Al2 As1 P1 (space group P-4m2) | RPBE | conventional cell volume 90.65 Å³ | number of formula units Z 1 | volume per atom 22.66 Å³
Ba1 Li2 Se4 Si1 (space group Ama2) | HSEsol | conventional cell volume 804.2 Å³ | number of formula units Z 4 | volume per atom 25.13 Å³
Mg3 Pt2 (space group P-3m1) | r²SCAN+SOC | conventional cell volume (5 atoms) 91.45 Å³
Al6 S1 Se5 (space group P3m1) | rev-vdW-DF2 | conventional cell volume (Z = 1) 294.0 Å³ | volume per atom 24.50 Å³
As1 Cd2 P2 Sb1 Sn2 (space group C2) | DFT (PBEsol) | conventional cell volume 445.3 Å³ | number of formula units Z 2
Mo2 S1 Te3 (space group Pmn2<sub>1</sub>) | rVV10 | conventional cell volume 295.8 Å³ | number of formula units Z 2
B-Ta2O5 (space group C2/c) | DFT-LDA | conventional cell volume (28 atoms) 322.6 Å³
face-centered cubic Pd | DFT (PBE) | conventional cell volume (4 atoms) 61.53 Å³
Al1 Cr1 (space group Cmcm) | DFT (PBEsol) | conventional cell volume (Z = 4) 103.5 Å³
Al5 Mo1 (space group P6<sub>3</sub>22) | r2SCAN meta-GGA | conventional cell volume (12 atoms) 181.6 Å³ | volume per atom 15.13 Å³
Ac2OsO6 (space group P21/c) | r2SCAN meta-GGA | conventional cell volume (Z = 2) 286.2 Å³
CaAl3SiN5 (space group P21) | r2SCAN meta-GGA | conventional cell volume 224.4 Å³ | number of atoms in the cell 20
Cd1 La1 O1 P1 (space group P4/nmm) | r2SCAN meta-GGA | conventional cell volume (8 atoms) 159.6 Å³
In6 Mo1 O12 (space group R-3) | r2SCAN meta-GGA | conventional cell volume (hexagonal axes, Z = 3) 700.5 Å³ | volume per atom 12.29 Å³
Br2 Cl1 N1 Sm2 (space group C2/m) | r²SCAN+rVV10 | conventional cell volume 594.7 Å³ | number of atoms in the cell 24
orthorhombic LaGaO<sub>3</sub> (space group Pnma) | PBEsol, at 300 K with vibrations, on the crystal relaxed again in that | conventional cell volume 237.4 Å³ | number of atoms in the cell 20
Au2 Mg1 S4 Si1 (space group Pmn2<sub>1</sub>) | PET-MAD-S 1.6 (machine-learned potential) | conventional cell volume 349.0 Å³ | number of formula units Z 2
Ag1 Bi1 K2 Sb2 (space group P-4m2) | DFT (PBEsol) | conventional cell volume (Z = 1) 198.1 Å³
CrNi4 (space group I4/m) | HSE12s | conventional cell volume (Z = 2) 104.0 Å³
2H-NbS<sub>2</sub> | DFT-LDA | conventional cell volume 110.1 Å³ | number of formula units Z 2
Br1 Ca2 Cl5 Li2 (space group P1) | SevenNet-0 (machine-learned potential) | conventional cell volume (10 atoms) 251.4 Å³
Ga1 In3 S1 Se3 (space group P3m1) | r²SCAN+D3(BJ) | conventional cell volume 220.4 Å³ | number of atoms in the cell 8
Ag1 Ba3 In1 (space group Cmcm) | r²SCAN+rVV10 | conventional cell volume (Z = 4) 827.6 Å³ | volume per atom 41.38 Å³
Al2 Ni7 (space group P-3m1) | EAM (force field) | conventional cell volume (Z = 1) 109.8 Å³
Cd6HgTe7 (space group R3m) | DFT (PBEsol) | conventional cell volume (hexagonal axes, Z = 3) 1440 Å³
Ge1 Li2 Pb1 Se4 (space group I-42m) | PET-OMat-S (machine-learned potential) | conventional cell volume (Z = 2) 393.2 Å³
O12 P3 Rb1 Te2 (space group R-3c) | r2SCAN meta-GGA | conventional cell volume (hexagonal axes) 1760 Å³ | number of formula units Z 6
B4 Mn1 Ta2 (space group Immm) | r2SCAN meta-GGA | conventional cell volume (14 atoms) 139.9 Å³ | volume per atom 9.990 Å³
C5 Nb1 Si3 W1 (space group P3m1) | PET-OMat-S (machine-learned potential) | conventional cell volume 117.6 Å³ | number of formula units Z 1
In1 Sc2 Si1 (space group Amm2) | r2SCAN meta-GGA | conventional cell volume (Z = 2) 169.6 Å³ | volume per atom 21.20 Å³
Co4 Hf1 In4 Ni4 Zr3 (space group P-43m) | MACE-MPA-0 (machine-learned potential) | conventional cell volume 249.7 Å³ | number of formula units Z 1
Al1 Ga1 Li2 Se1 Te3 (space group P1) | AM05 | conventional cell volume 226.1 Å³ | number of formula units Z 1